marcasite FeTe2 (space group Pnnm, no. 58); r2SCAN meta-GGA; unit cell volume (Z = 2) 127.1 Å³
tetragonal Mn2GeAl (space group P4/mmm, no. 123); MACE-MPA-0 (machine-learned potential); unit cell volume 52.14 Å³; number of formula units Z 1
orthorhombic HfMo3 (space group Immm, no. 71); HSE06 hybrid DFT; conventional cell volume 132.9 Å³; number of formula units Z 2
tetragonal EuZn2Sn2 (space group P4/nmm, no. 129); r2SCAN meta-GGA; unit cell volume (10 atoms) 236.7 Å³
orthorhombic CsLu7S11 (space group Cmce, no. 64); LAK; cell volume 3929 Å³; number of formula units Z 8; volume per atom 25.85 Å³
orthorhombic In2PAs (space group Pmn2_1, no. 31); DFT-LDA; unit-cell volume (8 atoms) 208.8 Å³; volume per atom 26.09 Å³
trigonal GeScSb3Te7 (space group P3m1, no. 156); DFT-LDA; unit cell volume 356.8 Å³; number of atoms in the cell 12
cubic BaSrTi2O6 (space group Fm-3m, no. 225); RPBE; unit cell volume (40 atoms) 518.0 Å³
trigonal CaLaLuO2F4 (space group P3m1, no. 156); r2SCAN meta-GGA; unit-cell volume (9 atoms) 125.5 Å³
trigonal BaYCu2Ga2 (space group P-3m1, no. 164); PET-OMat-S (machine-learned potential); unit-cell volume 138.6 Å³; number of atoms in the cell 6
HfTiPd2Cu2Al2 (space group P-4m2); DFT (PBEsol); unit-cell volume 117.9 Å³; number of atoms in the cell 8
tetragonal RbClO4 (space group I4_1/amd, no. 141); HSE06 hybrid DFT; cell volume V 412.6 Å³; number of formula units Z 4
cubic K3Bi (space group Fm-3m, no. 225); r2SCAN meta-GGA; conventional cell volume 637.7 Å³; number of atoms in the cell 16
LaCdPS (space group R-3m); SevenNet-0 (machine-learned potential); unit cell volume (hexagonal axes) 598.8 Å³; number of atoms in the cell 24; volume per atom 24.95 Å³
orthorhombic LuYO3 (space group Pnma, no. 62); r2SCAN+rVV10; conventional cell volume 266.8 Å³; number of atoms in the cell 20
orthorhombic ZnSnTcN3 (space group C222, no. 21); r2SCAN meta-GGA; unit cell volume 319.0 Å³; number of atoms in the cell 24; volume per atom 13.29 Å³